Compound & Symmetry & Theory & Result \\
\hline
SnSi₃O₈ & P4̄m2, No. 115 & DFT (r2SCAN) & unit cell volume 232.4 Å³; number of formula units Z 1 \\
LiHg2TlSe4 & I-42m & SevenNet-0+D3(BJ) (machine-learned potential) & unit cell volume (Z = 2) 445.7 Å³ \\